Calculations on FeGa2Al6 (P-62m, hexagonal) with r²SCAN, from the optical spectrum yield a plasma energy of the free electrons of 5.01 eV.